When Ba₂Ta₆O₂₁Se₂ [C2/m] is calculated with r2SCAN meta-GGA, the density of states effective mass for electrons is 2.7 mₑ, the effective density of states for electrons at T = 300 K is 1.1e+20 cm^-3, the energy separation between the two lowest conduction bands is 0.00 eV, the valence-band hole effective mass is 3.4 mₑ, the hole DOS mass mdh is 4.2 mₑ and the Nv at 300 K is 2.2e+20 cm^-3.

When C10H24CdCl2N4S2 [P-1] is calculated with r²SCAN+rVV10, the density of states effective mass for electrons is 5.0 mₑ, the effective density of states for electrons at T = 300 K is 2.8e+20 cm^-3, the energy separation between the two lowest conduction bands is 0.64 eV, the valence-band hole effective mass is 6.0 mₑ, the hole DOS mass mdh is 7.3 mₑ and the Nv at 300 K is 5e+20 cm^-3.

We ran r²SCAN+rVV10 on NH₄F (ammonium fluoride) [P6₃mc] and found that its density of states effective mass for electrons is 0.64 mₑ, its effective density of states for electrons at T = 300 K is 1.3e+19 cm^-3, its energy separation between the two lowest conduction bands is 2.27 eV, its valence-band hole effective mass is 10 mₑ, its hole DOS mass mdh is 16 mₑ and its Nv at 300 K is 1.6e+21 cm^-3.

We ran r2SCAN meta-GGA on AlCuF₅ [Immm] and found that its density of states effective mass for electrons is 11 mₑ, its effective density of states for electrons at T = 300 K is 8.8e+20 cm^-3, its separation between the lowest conduction band and the next one of the same spin is 4.71 eV, its valence-band hole effective mass is 8.9 mₑ, its hole DOS mass mdh is 17 mₑ and its Nv at 300 K is 1.7e+21 cm^-3.